- TlPuCl6 in R-3, no. 148: r2SCAN+rVV10 E_f -1.64 eV per atom
- Ba3AlO in Pm-3m, no. 221: PBEsol+D3(BJ) E_f -1.19 eV per atom
- SrB2PbSe6 in R-3, no. 148: r2SCAN E_f -0.53 eV per atom
- AgAuTe2 in C2/m, no. 12: r2SCAN E_f -0.10 eV per atom